Calculated properties

| crystal | space group | case | functional | cleaving energy [J m-2] |
|---|---|---|---|---|
| ordered Sn0.5Ge0.5S0.5Se0.5 | #11 | atomically thin sheet, 2L | r²SCAN+rVV10 | 0.43 |
| ordered HfS1.5Se0.5 | #11 | atomically thin sheet, 2L | r²SCAN+D3(BJ) | 0.34 |
| As2S2Se | #14 | atomically thin sheet, 1 monolayer | HSE06+D3 | 0.20 |
| ordered ZrS0.5SeTe0.5 | #8 | atomically thin sheet, 1 monolayer | rVV10 | 0.38 |